Calculated properties

CeY2Cu2Al7 in R-3m, rhombohedral
functional: r2SCAN
energy above hull: 0.0 meV/atom
cohesive energy: 4.30 eV/atom
states at Fermi level: 0.47 per eV per atom
unenhanced Sommerfeld coefficient: 13.3 mJ/(mol K²)
density: 4.70 g/cm³

Sc10Ge3Te3 in P-62m, hexagonal
functional: r2SCAN
energy above hull: 56 meV/atom
cohesive energy: 4.59 eV/atom
states at Fermi level: 0.53 per eV per atom
unenhanced Sommerfeld coefficient: 19.8 mJ/(mol K²)
density: 5.11 g/cm³
formation energy with spin-orbit coupling: -0.918 eV/atom

Ba2CaSn2Sb4 in C2/m, monoclinic
functional: r2SCAN+rVV10
energy above hull: 56 meV/atom
cohesive energy: 3.53 eV/atom
states at Fermi level: 0.30 per eV per atom
unenhanced Sommerfeld coefficient: 6.48 mJ/(mol K²)
density: 5.67 g/cm³
formation energy with spin-orbit coupling: -0.774 eV/atom

La2NCl in R-3m, rhombohedral
functional: r2SCAN
energy above hull: 0.0 meV/atom
cohesive energy: 5.34 eV/atom
states at Fermi level: 0.26 per eV per atom
unenhanced Sommerfeld coefficient: 2.44 mJ/(mol K²)
density: 6.17 g/cm³

LaRuGeN in P4/nmm, tetragonal
functional: r2SCAN
energy above hull: 1 meV/atom
cohesive energy: 5.63 eV/atom
states at Fermi level: 0.32 per eV per atom
unenhanced Sommerfeld coefficient: 3.04 mJ/(mol K²)
density: 7.78 g/cm³

Sc3Zr in P-6m2, hexagonal
functional: r2SCAN
energy above hull: 11 meV/atom
cohesive energy: 4.44 eV/atom
states at Fermi level: 0.90 per eV per atom
unenhanced Sommerfeld coefficient: 8.52 mJ/(mol K²)
density: 3.82 g/cm³

ZnMnCrS4 in Imma, orthorhombic
functional: r2SCAN
energy above hull: 26 meV/atom
cohesive energy: 3.84 eV/atom
states at Fermi level: 0.27 per eV per atom
unenhanced Sommerfeld coefficient: 4.48 mJ/(mol K²)
density: 3.93 g/cm³

Co2TiGa in P4/mmm, tetragonal
functional: r2SCAN
energy above hull: 127 meV/atom
cohesive energy: 4.63 eV/atom
states at Fermi level: 0.27 per eV per atom
unenhanced Sommerfeld coefficient: 2.56 mJ/(mol K²)
density: 7.95 g/cm³

La2FeB10 in Pbam, orthorhombic
functional: r2SCAN
energy above hull: 0.0 meV/atom
cohesive energy: 6.31 eV/atom
states at Fermi level: 0.17 per eV per atom
unenhanced Sommerfeld coefficient: 5.2 mJ/(mol K²)
density: 5.37 g/cm³

HfTiSn in P4/nmm, tetragonal
functional: r2SCAN
energy above hull: 23 meV/atom
cohesive energy: 5.18 eV/atom
states at Fermi level: 0.49 per eV per atom
unenhanced Sommerfeld coefficient: 3.48 mJ/(mol K²)
density: 9.28 g/cm³
formation energy with spin-orbit coupling: -0.412 eV/atom

BaIr2In9 in P6/mmm, hexagonal
functional: r2SCAN
energy above hull: 0.0 meV/atom
cohesive energy: 3.55 eV/atom
states at Fermi level: 0.16 per eV per atom
unenhanced Sommerfeld coefficient: 4.4 mJ/(mol K²)
density: 8.65 g/cm³
formation energy with spin-orbit coupling: -0.392 eV/atom

Ti6Fe5Co in Cmmm, orthorhombic
functional: r2SCAN
energy above hull: 9 meV/atom
cohesive energy: 4.93 eV/atom
states at Fermi level: 0.37 per eV per atom
unenhanced Sommerfeld coefficient: 10.4 mJ/(mol K²)
density: 6.72 g/cm³